DFT results

monoclinic NbScCd₂O₆ (P2₁/c) by r²SCAN => hole mass (at 12° from a) 3.9 m_e, hole mass (along b) 5.1 m_e, hole mass (at 12° from the normal to the ab plane) 7.8 m_e
cubic InPdMgY (F-43m) by r²SCAN => interband ε2 (0.5 eV) 36, interband ε2 (0.75 eV) 43, interband ε2 (1 eV) 29, interband ε2 (1.25 eV) 21, interband ε2 (1.5 eV) 12, interband ε2 (2 eV) 5.7
Cu9Fe9S16 (P-42m) by r²SCAN => states at the Fermi level 0.27 per eV per atom
orthorhombic PbGaO₄B (Pnma), electrons in the conduction band by HSE06+SOC => Seebeck coefficient at 900 K (doping 1e+18 per cm³) -740 μV/K, Seebeck coefficient at 900 K (doping 1e+19 per cm³) -542 μV/K, Seebeck coefficient at 900 K (doping 1e+20 per cm³) -344 μV/K, Seebeck coefficient at 900 K (doping 1e+21 per cm³) -151 μV/K
SnBi2Sb2 (P-3m1) by r²SCAN, from the Fermi surface => mean plasma frequency 2.43 eV
monoclinic SnGa₂NiAg₂La₃ (Cm) by PBEsol => volume 22.3 Å³/atom
Ti(10-11) (P6₃/mmc) contact on Li₂O(111) (Fm-3m) by r²SCAN+rVV10 with HSE06 band edges (remark: this method failed a lab check: a barrier's change between two metals on one substrate) => electron barrier 2.44 eV, hole barrier 4.23 eV
A15 SnMo₃, (100) slab, terminated by a half layer of Mo over Mo₂Sn by r²SCAN => tensile surface stress averaged over directions 3.1 N/m